Simulation summary

Q: What does LDA give for Ag2NiAl4 in R-3m?
A: The cell volume (hexagonal axes) is 320.4 Å³ and the number of formula units Z is 3.

Task: estimate the r²SCAN result for tetragonal TiNiH in P4/mmm.
Answer: cell volume (3 atoms) 28.68 Å³ and volume per atom 9.560 Å³

Task: estimate the r²SCAN result for monoclinic RbVCl6 in C2/m.
Answer: cell volume 465.3 Å³ and number of atoms in the cell 16

Q: What does r2SCAN+U give for monoclinic Hg2Ti3Ta2O13 in C2/c?
A: The cell volume is 1001 Å³ and the number of atoms in the cell is 80.

Task: estimate the r²SCAN result for orthorhombic MnRuP in Pnma.
Answer: cell volume 161.9 Å³ and number of formula units Z 4

Q: What does vdW-DF2 give for trigonal NaCu2LaP2 in P-3m1?
A: The cell volume is 125.3 Å³ and the number of atoms in the cell is 6.

Q: What does PBEsol give for Ca2MgAg4Ga3 in P-4m2?
A: The cell volume (10 atoms) is 206.3 Å³ and the volume per atom is 20.63 Å³.

Q: What does PET-OMat-S (machine-learned potential) give for 4H-zinc(II) selenide in P63mc?
A: The cell volume is 189.1 Å³ and the number of atoms in the cell is 8.

Q: What does r²SCAN give for orthorhombic MgTi2N3 in Immm?
A: The cell volume is 114.5 Å³ and the number of formula units Z is 2.

Task: estimate the r²SCAN result for orthorhombic AgInGeS3 in Cmcm.
Answer: cell volume 521.5 Å³, number of atoms in the cell 24 and volume per atom 21.73 Å³

Q: What does PBE give for triclinic ordered Sn0.25Si0.25Ge0.5O2 in P-1?
A: The cell volume is 119.6 Å³ and the number of atoms in the cell is 12.

Task: estimate the MACE-MPA-0 (machine-learned potential) result for pyrite palladium diselenide.
Answer: cell volume 245.0 Å³ and number of formula units Z 4